Crystal & Space group & Theory & Result \\
\hline
Mg₄TeSeS₂ & No. 8 & MS2 & unit cell volume 415.4 Å³; number of formula units Z 2 \\
SnZrSrPbO$_{6}$ & P4/mmm & vdW-DF-C09 & unit cell volume 280.6 Å³; number of formula units Z 2 \\
BiBaCs & P4/nmm & DFT (PBE) & unit cell volume (Z = 2) 338.9 Å³ \\
MgTiGeO5 & Amm2 & rigid-ion Morse (force field) & unit cell volume (32 atoms) 358.2 Å³ \\
3R-WS2 & R3m & optB88-vdW & unit cell volume (hexagonal axes, 9 atoms) 164.5 Å³; volume per atom 18.28 Å³ \\
InNi$_{2}$CuSb & P3m1 & DFT (PBEsol) & unit cell volume (Z = 1) 77.78 Å³ \\
La2Cu4AlSi3 & P-4m2 & r2SCAN meta-GGA & unit cell volume (Z = 1) 173.1 Å³ \\
Ta$_{2}$InAlO$_{8}$ & Cm & r2SCAN meta-GGA & unit cell volume 314.1 Å³; number of formula units Z 2 \\
γ-TiAl & P4/mmm & r2SCAN meta-GGA & unit cell volume 32.11 Å³; number of formula units Z 1 \\
PuInCdCl$_{6}$ & P-31c & r2SCAN+rVV10 & unit cell volume 553.0 Å³; number of atoms in the cell 18 \\
AlCuCl$_{4}$ & P-42c & r2SCAN meta-GGA & unit cell volume 295.4 Å³; number of atoms in the cell 12; volume per atom 24.62 Å³ \\
In$_{2}$TlCsCl$_{4}$ & P2/m & AM05 & unit cell volume 280.6 Å³; number of formula units Z 1 \\
AgNa$_{2}$Cl$_{3}$ & Immm & PBEsol+D3(BJ) & unit cell volume (Z = 2) 242.5 Å³ \\
Pt$_{5}$Ba$_{8}$ & Amm2 & r2SCAN meta-GGA & unit cell volume 911.6 Å³; number of atoms in the cell 26; volume per atom 35.06 Å³ \\
ReAu$_{2}$Br$_{6}$ & C2/m & r2SCAN+rVV10 & unit cell volume 521.3 Å³; number of atoms in the cell 18; volume per atom 28.96 Å³ \\
Al$_{2}$CoIr$_{2}$HfTi$_{2}$ & P-4m2 & r2SCAN meta-GGA & unit cell volume 118.5 Å³; number of formula units Z 1 \\
Sn$_{2}$Al$_{2}$Sr$_{3}$ & Immm & r2SCAN+rVV10 & unit cell volume 441.1 Å³; number of formula units Z 2; volume per atom 31.51 Å³ \\
PtTa & Cmcm & DFT (PBEsol) & unit cell volume 130.7 Å³; number of atoms in the cell 8 \\
Au$_{3}$Mg$_{2}$LaCaTe$_{2}$ & P4/nmm & r2SCAN meta-GGA & unit cell volume 447.7 Å³; number of atoms in the cell 18 \\
MnTi$_{2}$ScO$_{6}$ & R3 & SevenNet-l3i5 (machine-learned potential) & unit cell volume (hexagonal axes, 30 atoms) 333.6 Å³; volume per atom 11.12 Å³ \\
Sc$_{2}$Y$_{2}$O & P4/mmm & r2SCAN meta-GGA & unit cell volume 109.5 Å³; number of formula units Z 1; volume per atom 21.89 Å³ \\
Pt$_{5}$Rh & P4/mmm & HSE06 hybrid DFT & unit cell volume 89.21 Å³; number of atoms in the cell 6; volume per atom 14.87 Å³ \\
2H-WSSe & P63mc & PBE+D3(BJ) & unit cell volume 111.1 Å³; number of formula units Z 2; volume per atom 18.52 Å³ \\
Zn$_{3}$Cd$_{3}$MgO$_{7}$ & Cm & MACE-MPA-0 (machine-learned potential) & unit cell volume (Z = 2) 395.7 Å³ \\
C15 LaOs2 & Fd-3m & HISS & unit cell volume (24 atoms) 453.1 Å³ \\
Zr$_{3}$Ca$_{2}$O$_{8}$ & C2/m & HSE06 hybrid DFT & unit cell volume 353.1 Å³; number of atoms in the cell 26 \\
CuSe$_{3}$Br & Pmna & LAK & unit cell volume 558.2 Å³; number of atoms in the cell 20 \\
AlIn$_{3}$As$_{2}$P$_{2}$ & Pmm2 & DFT (PBEsol) & unit cell volume 202.5 Å³; number of formula units Z 1 \\
LaYS3 & Cmcm & BLYP & unit cell volume 516.5 Å³; number of atoms in the cell 20; volume per atom 25.83 Å³ \\
LiC & Immm & DFT (PBEsol) & unit cell volume (8 atoms) 92.58 Å³; volume per atom 11.57 Å³ \\
Co$_{4}$As$_{4}$SeS$_{3}$ & R3 & r2SCAN meta-GGA & unit cell volume (hexagonal axes) 529.0 Å³; number of atoms in the cell 36 \\
Ag2InGaSe4 & P-3m1 & HSE06 hybrid DFT & unit cell volume (8 atoms) 208.0 Å³ \\